DFT results

Co2CrGaO6 in R3, +1.6% biaxial strain in the (0001) plane, other dimensions held | MACE-MPA-0 (machine-learned potential) | strain energy per atom: 2.409 meV atom⁻¹ | avg. in-plane stress (+ = tension): 3.663 GPa
CuPt4Ni3 in P4/mmm, +1% [001] uniaxial strain | PET-OMat-S (machine-learned potential) | strain energy per atom: 0.568 meV atom⁻¹ | σ (uniaxial, tension positive): 1.327 GPa
Ni3AgIn4 in Im-3m, +0.75% shear strain between [001] and [110] | PET-OMAD-S (machine-learned potential) | strain energy per atom: 0.135 meV atom⁻¹ | shearing stress (τ): 0.368 GPa
SiC in Imm2, +0.8% biaxial strain in the (100) plane | GFN1-xTB (tight binding) | strain energy per atom: 2.118 meV atom⁻¹ | avg. in-plane stress (+ = tension): 3.615 GPa
Y2CuAgSe4 in Pm, +2.4% biaxial strain in the (001) plane | MACE-MPA-0 (machine-learned potential) | strain energy per atom: 8.376 meV atom⁻¹ | avg. in-plane stress (+ = tension): 2.137 GPa
Pb3Sn3S4Se2 in P3m1, -1% uniaxial strain along [0001] | PBEsol | strain energy per atom: 0.401 meV atom⁻¹ | σ (uniaxial, tension positive): -0.498 GPa
cubic K2TeBr6, [001] axis strained by -3%, remaining dimensions unchanged | MACE-MPA-0+D3(BJ) (machine-learned potential) | strain energy per atom: 2.426 meV atom⁻¹ | σ (uniaxial, tension positive): -0.806 GPa
Sc3YO8 in Cm, ε_biax = -1.6% in the (010) plane | SevenNet-l3i5 (machine-learned potential) | strain energy per atom: 4.132 meV atom⁻¹ | avg. in-plane stress (+ = tension): -3.566 GPa